- Ce6PaS12 (R-3): r²SCAN+rVV10 unsigned on-site spin magnetic moment (Ce, w/ SOC) 0.83 μB, total spin magnetic moment with spin-orbit coupling 4.93 μB per formula unit
- Eu2Pt3Si5 (Ibam): r2SCAN average Eu Bader charge 1.40 e, average Pt Bader charge -1.67 e, average Si Bader charge 0.44 e
- BaBe2(BO3)2 (Fddd), holes: r²SCAN + SOC thermoelectric power at 900 K and a carrier density of 1e+18 cm⁻³ 809 μV/K, thermoelectric power at 900 K and a carrier density of 1e+19 cm⁻³ 611 μV/K, thermoelectric power at 900 K and a carrier density of 1e+20 cm⁻³ 413 μV/K, thermoelectric power at 900 K and a carrier density of 1e+21 cm⁻³ 218 μV/K
- perovskite BiRhO3: r²SCAN shifted to the HSE06 gap calculated absorption onset relative to the band gap 0.27 eV, direct absorption onset at α = 10 μm⁻¹ 2.21 eV, α_dir(589 nm) 5.5 per μm, theoretical maximum power conversion efficiency of a 0.5 μm thick solar cell from direct absorption 19.1 %
- CaIn2As2O7 (R32): r2SCAN electron effective mass for density of states calculations 0.97 mₑ, effective DOS Nc (T = 300 K) 2.4e+19 cm⁻³, energy separation between the two lowest conduction bands 0.97 eV, hole effective mass mh* 3.3 mₑ, hole density-of-states effective mass 8.6 mₑ, effective density of states in the valence band at 300 K 6.3e+20 cm⁻³
- amorphous Si93H7 at 2.326 g/cm³: r²SCAN+rVV10 (remark: a learned potential made the glass) E 110.999 GPa, average bond length 2.347 angstrom, formation energy E_f 0.262 eV/atom, mean normal stress (positive in compression) 1.837 GPa
- BaCuTeO6 (P312): SevenNet-0 (machine-learned potential) Hill shear modulus 29.27 GPa, E_Hill 77.96 GPa, elastic constant C11 141.6 GPa, elastic constant C12 76.52 GPa, elastic constant C13 46.97 GPa, elastic constant C33 95.99 GPa
- CaBi6V4O20 (P-1), vanadium-on-Bi antisite defect, atomic position 2i: 0.2, 0.71, 0.67: HSE06 charge-state transition level (+/2+) referenced to the VBM 1.56 eV, charge-state transition level (+/2+) under the CBM 2.42 eV, charge-state transition level (0/+) referenced to the VBM 2.30 eV, charge-state transition level (0/+) under the CBM 1.68 eV, charge-state transition level (2−/0) referenced to the VBM 3.21 eV, charge-state transition level (2−/0) under the CBM 0.78 eV
- Al3P2Sb (Cm), in the Ga3P2Sb lattice: PET-OMAD-S (machine-learned potential) wavenumber of the lowest-lying optical phonon at the Brillouin zone centre (negative if imaginary) 52.73 cm-1
- W4SnS10 (Cm), sheet, thickness 1 layer: HISS E_vac − E_CBM 5.68 eV
- TiCl3 (titanium trichloride) (C2/c), at T = 300 K: r²SCAN+U+rVV10 phonon frequency below which 50% of the heat is carried for a grain size of 100 nm 57 cm-1, phonon frequency below which 90% of the heat is carried for a grain size of 100 nm 143 cm-1
- beta-hafnium nitride bromide (R-3m), electrons: r²SCAN + SOC (PF/τ)_max (300 K) 13 ×10¹⁰ W/(m K² s), (PF/τ)_max (600 K) 25 ×10¹⁰ W/(m K² s), (PF/τ)_max (900 K) 38 ×10¹⁰ W/(m K² s)